Simulation summary

crystal & symmetry & theory & remark & result \\
\hline
SrNi3Ti4O12 & Im-3 & r²SCAN+U & - & magnetic moment 6.0 μB/formula unit \\
Sr2CaRu3O9 & P4/mmm & r2SCAN & another spin order may be lower & net moment 6.25 μB/formula unit \\
K23Tl(CN2)12 & Cm & r2SCAN & - & total magnetic moment per formula unit 0.00 μB \\
LiPdIrF$_{6}$ & P$\bar{3}$1c, trigonal & r2SCAN & - & magnetic moment 0.00 μB/formula unit \\
Ra$_{3}$TeO$_{6}$ & P$\bar{1}$, triclinic & HSE06 & - & magnetic moment per formula unit 0.00 μB \\
Ti$_{2}$PBr$_{2}$ & R$\bar{3}$m, rhombohedral & r²SCAN+D3 & - & total magnetic moment per formula unit 0.00 μB \\
LuSbTe$_{3}$ & R$\bar{3}$m, rhombohedral & r²SCAN+rVV10 & - & magnetic moment per formula unit 0.00 μB \\
C$_{2}$H & R$\bar{3}$m, rhombohedral & HSE06+D3 & - & total magnetic moment 0.00 μB per formula unit \\
Co$_{5}$Cu$_{3}$ & Fmm2, orthorhombic & LDA & another spin order may be lower & magnetic moment 7.62 μB/formula unit \\
Ba$_{3}$Mo$_{2}$MnO$_{9}$ & P6$_{3}$/mmc, hexagonal & r2SCAN & another spin order may be lower & net moment per formula unit 5.00 μB \\
Li4Cu3Ti2O9 & C2/m & r2SCAN & the magnetic order is undecided & total magnetic moment 1.00 μB per formula unit \\
NaCeSe$_{2}$ & R$\bar{3}$m, rhombohedral & r²SCAN+rVV10 & - & magnetic moment 1.0 μB/formula unit \\
SrPbSiO5 & C2/c & r2SCAN & - & magnetic moment 0.00 μB per formula unit \\
CdCo$_{3}$Ge$_{2}$ & P6/mmm, hexagonal & HSE06 & another spin order may be lower & magnetic moment per formula unit 4.57 μB \\
TaWO5 & C2/c & r²SCAN+U & - & total spin moment 0.00 μB/formula unit \\
SrCaRu$_{2}$O$_{6}$ & I$\bar{4}$2m, tetragonal & rVV10 & another spin order may be lower & net magnetic moment 3.76 μB/formula unit \\
K$_{2}$Pd$_{2}$CoS$_{4}$ & Fmmm, orthorhombic & PBEsol & other calculations of this phase find no net moment & total spin moment 1.00 μB per formula unit \\
CoCuAl$_{2}$ & P4/mmm, tetragonal & PBE & - & net magnetic moment 0.48 μB/formula unit \\
Sr$_{5}$AuBi$_{3}$ & P6$_{3}$/mcm, hexagonal & r²SCAN+rVV10 & - & magnetic moment 0.00 μB per formula unit \\
SrScO2 & P21/m & r2SCAN & - & total spin moment 0.05 μB/formula unit \\
W2VN3 & C2/m & PBEsol & - & magnetic moment 0.00 μB per formula unit \\
La$_{2}$Sb & I4/mmm, tetragonal & r²SCAN+rVV10 & the magnetic order is undecided & total magnetic moment per formula unit 0.82 μB \\
Cu5Zn3Al3 & P3m1 & r2SCAN & - & total spin moment 0.00 μB/formula unit \\
Pr2GaAl2Ge & Pmm2 & r²SCAN+rVV10 & 4f moments left out & net moment per formula unit 0.00 μB \\
TlCoIO$_{6}$ & P312, trigonal & r²SCAN+U & the magnetic order is undecided & magnetic moment 0.00 μB per formula unit \\
Fe$_{6}$Ga$_{2}$Al & Cm, monoclinic & r2SCAN & - & total spin moment 14.97 μB/formula unit \\
Hf$_{2}$CO & R$\bar{3}$m, rhombohedral & r2SCAN & - & total spin moment per formula unit 0.00 μB \\
MnHfH$_{6}$ & R$\bar{3}$m, rhombohedral & r2SCAN & another spin order may be lower & net moment m per formula unit 1.00 Bohr magnetons \\
SiO$_{2}$ & Ia$\bar{3}$d, cubic & PBEsol & - & net magnetic moment 0.00 μB per formula unit \\
LiMg$_{4}$Au$_{5}$Ge$_{5}$ & Imm2, orthorhombic & r2SCAN & - & net moment per formula unit 0.00 μB \\
Ba$_{4}$RuO$_{6}$ & I4/mmm, tetragonal & r2SCAN & the magnetic order is undecided & net magnetic moment 2.01 μB per formula unit \\
LiRh$_{6}$Si$_{4}$ & P$\bar{6}$m2, hexagonal & r2SCAN & - & net magnetic moment 0.00 μB/formula unit \\